First-principles data

[DFT-r2SCAN] Lu5Ge3O [P6_3/mcm]: minimum lutetium–oxygen bond distance d_min = 2.43 angstrom, minimum lutetium–germanium bond distance d_min = 2.83 angstrom
[r2SCAN with HSE06 band edges] BaRh2Si9 [C2/c], C on Si's site, site 4e at 0 0.75 0.25, in the growth that favours it most: energy of formation for net charge 0 with the electron chemical potential at the VBM = 2.08 eV
[DFT-r2SCAN] GdB12 [Fm-3m]: unscreened Drude plasma energy = 4.67 eV, lowest volume plasmon energy Ep = 1.49 eV, spectral width of the transmission window above the plasmon = 0.00 eV, fraction of incident sunlight absorbed by an opaque specimen = 53 %, T_vis of a 10 nm film = 44 %, interband ε2 averaged over 800–2500 nm = 11
[r2SCAN+rVV10] GeS2 [Ibam]: magnitude of CQ(S) = 29.0 MHz, highest nuclear quadrupole resonance frequency of sulfur = 15.3 MHz
[vdW-DF-C09] Ba2SrSi6 [R-3]: N(E) within ~0.4 eV of EF = 0.285 states/eV per atom, ΔH_mix relative to BaSi2 (P-3m1) and SrSi2 (P-3m1) = 4.595 meV per atom
[r2SCAN+rVV10] Cd0.378Ge0.622Te [R3m], disordered solid solution: E_f = -0.17 eV/atom
[DFT-r2SCAN] Zr5Si1.5Ir1.5 [P63/mcm], random alloy: E_f = -0.78 eV/atom
[DD-RSH-CAM] zinc-blende GaAs, substitutional Sb on the Ga site: emission FWHM at 300 K for hole capture in charge state +1 = 0.30 eV